{"formula": "La5Pb3As", "sg": "P6_3/mcm", "xc": "r²SCAN", "average net Bader charge per La atom [e]": 1.41, "average net Bader charge per Pb atom [e]": -1.80, "average net Bader charge per As atom [e]": -1.64}
{"formula": "Hf2InN", "sg": "P6_3/mmc", "xc": "r²SCAN", "average net Bader charge per Hf atom [e]": 1.46, "average net Bader charge per In atom [e]": -0.91, "average net Bader charge per N atom [e]": -2.02}
{"formula": "Sn4As2P", "sg": "I-42m", "xc": "r2SCAN+rVV10", "average net Bader charge per Sn atom [e]": 0.57, "average net Bader charge per As atom [e]": -0.70, "average net Bader charge per P atom [e]": -0.90}
{"formula": "ZrNbB3", "sg": "Cmcm", "xc": "r²SCAN", "average net Bader charge per Zr atom [e]": 1.67, "average net Bader charge per Nb atom [e]": 1.07, "average net Bader charge per B atom [e]": -0.92}
{"formula": "Sr5CaAl2O8F2", "sg": "Fmm2", "xc": "r²SCAN", "average net Bader charge per Sr atom [e]": 1.60, "average net Bader charge per Ca atom [e]": 1.60, "average net Bader charge per Al atom [e]": 2.53, "average net Bader charge per O atom [e]": -1.62, "average net Bader charge per F atom [e]": -0.87}
{"formula": "Sr10Si10O", "sg": "Immm", "xc": "r²SCAN", "average net Bader charge per Sr atom [e]": 1.34, "average net Bader charge per Si atom [e]": -1.19, "average net Bader charge per O atom [e]": -1.54}
{"formula": "MgB9N", "sg": "R-3m", "xc": "r²SCAN", "average net Bader charge per Mg atom [e]": 1.72, "average net Bader charge per B atom [e]": 0.06, "average net Bader charge per N atom [e]": -2.29}
{"formula": "Li2ZrWN4", "sg": "Pmn21", "xc": "r²SCAN", "average net Bader charge per Li atom [e]": 0.89, "average net Bader charge per Zr atom [e]": 2.35, "average net Bader charge per W atom [e]": 2.48, "average net Bader charge per N atom [e]": -1.65}
{"formula": "Zr6NiSn2H10", "sg": "P-62c", "xc": "r²SCAN", "average net Bader charge per Zr atom [e]": 1.49, "average net Bader charge per Ni atom [e]": -0.23, "average net Bader charge per Sn atom [e]": -1.19, "average net Bader charge per H atom [e]": -0.63}
{"formula": "BiSb", "sg": "R-3m", "xc": "r2SCAN+rVV10", "average net Bader charge per Bi atom [e]": 0.08, "average net Bader charge per Sb atom [e]": -0.08}
{"formula": "ZrSn2", "sg": "P6_222", "xc": "r²SCAN", "average net Bader charge per Zr atom [e]": 1.25, "average net Bader charge per Sn atom [e]": -0.63}
{"formula": "BaMg4Mn6O15", "sg": "Im-3m", "xc": "r2SCAN+U", "average net Bader charge per Ba atom [e]": 1.69, "average net Bader charge per Mg atom [e]": 1.75, "average net Bader charge per Mn atom [e]": 1.85, "average net Bader charge per O atom [e]": -1.32}
{"formula": "Sc2CoAs", "sg": "P2_1/m", "xc": "r²SCAN", "average net Bader charge per Sc atom [e]": 1.50, "average net Bader charge per Co atom [e]": -1.39, "average net Bader charge per As atom [e]": -1.61}
{"formula": "K2PaBr6", "sg": "P21/c", "xc": "r2SCAN+rVV10", "average net Bader charge per K atom [e]": 0.86, "average net Bader charge per Pa atom [e]": 2.30, "average net Bader charge per Br atom [e]": -0.67}
{"formula": "Y3IrPd2Al3", "sg": "P-62m", "xc": "r²SCAN", "average net Bader charge per Y atom [e]": 1.66, "average net Bader charge per Ir atom [e]": -4.19, "average net Bader charge per Pd atom [e]": -2.09, "average net Bader charge per Al atom [e]": 1.14}
{"formula": "VPd6Au", "sg": "P4/mmm", "xc": "r²SCAN", "average net Bader charge per V atom [e]": 1.33, "average net Bader charge per Pd atom [e]": -0.19, "average net Bader charge per Au atom [e]": -0.21}
{"formula": "NiCu3", "sg": "P4/mmm", "xc": "r²SCAN", "average net Bader charge per Ni atom [e]": -0.06, "average net Bader charge per Cu atom [e]": 0.02}
{"formula": "Zn2NiPaO6", "sg": "C2/c", "xc": "r2SCAN+U", "average net Bader charge per Zn atom [e]": 1.34, "average net Bader charge per Ni atom [e]": 1.45, "average net Bader charge per Pa atom [e]": 2.98, "average net Bader charge per O atom [e]": -1.18}
{"formula": "ordered Hf0.75Ti0.25Bi", "sg": "Pmmn", "xc": "r2SCAN+rVV10", "average net Bader charge per Hf atom [e]": 0.90, "average net Bader charge per Ti atom [e]": 0.91, "average net Bader charge per Bi atom [e]": -0.90}
{"formula": "GeNb2O6", "sg": "Cc", "xc": "r²SCAN", "average net Bader charge per Ge atom [e]": 1.43, "average net Bader charge per Nb atom [e]": 2.87, "average net Bader charge per O atom [e]": -1.20}
{"formula": "AuO(OH)", "sg": "P-1", "xc": "r²SCAN", "average net Bader charge per Au atom [e]": 1.26, "average net Bader charge per O atom [e]": -0.96, "average net Bader charge per H atom [e]": 0.65}
{"formula": "Ca2Ni2Ge3", "sg": "Cmcm", "xc": "r²SCAN", "average net Bader charge per Ca atom [e]": 1.34, "average net Bader charge per Ni atom [e]": -0.29, "average net Bader charge per Ge atom [e]": -0.70}
{"formula": "Au6Zn2Al", "sg": "C2/m", "xc": "r²SCAN", "average net Bader charge per Au atom [e]": -0.52, "average net Bader charge per Zn atom [e]": 0.62, "average net Bader charge per Al atom [e]": 1.91}
{"formula": "Ca2MnCu3Ge4", "sg": "P-4m2", "xc": "r²SCAN", "average net Bader charge per Ca atom [e]": 1.41, "average net Bader charge per Mn atom [e]": 0.53, "average net Bader charge per Cu atom [e]": -0.30, "average net Bader charge per Ge atom [e]": -0.61}